We ran r2SCAN meta-GGA on Ti2CS MAX phase and found that its lowest plasma frequency of any direction is 2.43 eV, its highest plasma frequency of any direction is 2.85 eV, its plasma frequency along a is 2.85 eV, its plasma frequency along b is 2.85 eV, its plasma frequency along c is 2.43 eV and its root-mean-square Fermi velocity is 3.89 10⁵ m/s.